We ran HSE06 on the (101) surface of KTlBr4 (Pnna) (ending in K over Br, from the bulk band edges) and found that its conduction band minimum below the vacuum level is 4.02 eV.

We ran r²SCAN on the (11-1) surface plane of Cu2ZnSiSe3S (#8) (top layer Cu, then Se, from the bulk band edges) and found that its conduction band minimum below the vacuum level is 4.39 eV.

We ran r²SCAN on the (11-20) surface plane of NaSmSe2 (#166) (4.2 Å slab) and found that its conduction band minimum below the vacuum level is 4.76 eV.

When the (110) surface plane of AgInTeSe (#9) (top layer Te, then In, from the bulk band edges) is calculated with HSE06, the conduction band minimum below the vacuum level is 4.73 eV.

When the (010) surface plane of Ca3La2Si4 (#14) (top layer CaLa, then Si, from the bulk band edges) is calculated with HSE06, the conduction band minimum below the vacuum level is 2.22 eV.

We ran r2SCAN+rVV10 on the (301) surface plane of TlSe-type thallium monosulfide (top layer S, then 2 Tl, from the bulk band edges) and found that its conduction band minimum below the vacuum level is 4.22 eV.

We ran HSE06 on the (10-2) surface plane of NaBC6H3F5 (#4) (top layer F, then H, from the bulk band edges) and found that its conduction band minimum below the vacuum level is 1.81 eV.

When the (010) surface plane of zinc metatitanate (ZnTiO3) (#36) (13.7 Å slab) is calculated with r2SCAN+rVV10, the conduction band minimum below the vacuum level is 3.79 eV.

When the (11-1) surface plane of ordered GeTe0.8Se0.2 (#12) (top layer a half-occupied layer of Ge, then Te, from the bulk band edges) is calculated with r2SCAN+rVV10, the conduction band minimum below the vacuum level is 4.17 eV.

When the (001) surface of Li2TeO3 (C2/c) (ending in Te over O, from the bulk band edges) is calculated with HSE06, the conduction band minimum below the vacuum level is 1.44 eV.

When the (10-10) surface plane of LiSnS2 (#166) (8.7 Å slab) is calculated with optPBE-vdW, the conduction band minimum below the vacuum level is 4.66 eV.

We ran r²SCAN on the (101) surface plane of CuPS3 (#136) (top layer S, then Cu, from the bulk band edges) and found that its conduction band minimum below the vacuum level is 4.01 eV.

When the (110) surface plane of olivine iron phosphate (#62) (top layer O, then O, P, a half-occupied layer of O, Fe, a half-occupied layer of O, O, O and P, from the bulk band edges) is calculated with r2SCAN+U, the conduction band minimum below the vacuum level is 7.54 eV.

When the (01-12) surface plane of PbPtF6 (#166) (top layer F, then 2 F, from the bulk band edges) is calculated with HSE06, the conduction band minimum below the vacuum level is 5.57 eV.

We ran HSEsol on the (11-20) surface plane of ZrGe2O6 (#162) (9.8 Å slab) and found that its conduction band minimum below the vacuum level is 3.35 eV.

When the (100) surface plane of orthorhombic zirconium(IV) nitride (top layer ZrN, then N, from the bulk band edges) is calculated with r²SCAN, the conduction band minimum below the vacuum level is 3.40 eV.

We ran r²SCAN on the (001) surface plane of magnesium tetraphosphide (MgP4) (#14) (top layer P, then 2 P, from the bulk band edges) and found that its conduction band minimum below the vacuum level is 4.58 eV.

We ran HSE06 on the (10-10) surface plane of magnesium cyanamide (MgCN2) (#194) (top layer CN2, then 2 Mg, from the bulk band edges) and found that its conduction band minimum below the vacuum level is 2.02 eV.

When the (010) surface plane of C30H28CuN8O6S2 (#2) (top layer S, then H, from the bulk band edges) is calculated with r2SCAN+rVV10, the conduction band minimum below the vacuum level is 4.23 eV.

When the (100) surface plane of Nb9VO25 (#82) (top layer O, then Nb (out of NbO), O (out of NbO2), a half-occupied layer of O, NbO (out of NbO2), O (out of NbO) and O, from the bulk band edges) is calculated with r²SCAN, the conduction band minimum below the vacuum level is 3.90 eV.

When the (111) surface plane of half-Heusler GdPtSb (top layer Sb, then Pt, from the bulk band edges) is calculated with HSE06, the conduction band minimum below the vacuum level is 4.29 eV.

When the (001) surface plane of Ti2Pt2GaBi (#122) (top layer a half-occupied layer of Pt, then Ti, from the bulk band edges) is calculated with r²SCAN, the conduction band minimum below the vacuum level is 3.70 eV.

We ran r2SCAN+rVV10 on the (010) surface plane of BaSrMgAsP (#36) (top layer Ba, then As, from the bulk band edges) and found that its conduction band minimum below the vacuum level is 1.81 eV.

We ran HSE06 on a neutral Se-on-Pd antisite in a sheet of Pd2Se3 (20-atom cell) and found that its conduction band minimum below the vacuum level is 4.28 eV.

When the (001) surface of Ir4Ge5 (P-4c2) (ending in half a plane of IrGe2 over Ir, from the bulk band edges) is calculated with HSE06, the conduction band minimum below the vacuum level is 4.30 eV.

We ran r²SCAN on the (010) surface plane of BiAlO4 (#65) (top layer O, then BiAlO2, from the bulk band edges) and found that its conduction band minimum below the vacuum level is 7.63 eV.

We ran r²SCAN on the (001) surface plane of K2SrTa2O7 (#139) (top layer K, then O, from the bulk band edges) and found that its conduction band minimum below the vacuum level is 1.56 eV.

We ran r²SCAN on the (120) surface of KLi3PbO4 (P-1) (ending in Li over Li, Li and 3 O, from the bulk band edges) and found that its conduction band minimum below the vacuum level is 3.20 eV.

When the (10-14) surface plane of K3(CO3)F (#167) (top layer K, then O, from the bulk band edges) is calculated with r²SCAN, the conduction band minimum below the vacuum level is -1.21 eV.

When the (001) surface plane of ordered ZnSn0.5Ge0.5As2 (#82) (top layer a half-occupied layer of As, then ZnGe, from the bulk band edges) is calculated with HSE06, the conduction band minimum below the vacuum level is 4.48 eV.

We ran r²SCAN on the (0001) surface plane of CaCrTeO6 (#163) (top layer a half-occupied layer of Ca, then 3 O, from the bulk band edges) and found that its conduction band minimum below the vacuum level is 3.72 eV.

When the (001) surface plane of Rb2Li2GeO4 (#2) (top layer Rb, then O, from the bulk band edges) is calculated with r²SCAN, the conduction band minimum below the vacuum level is -0.63 eV.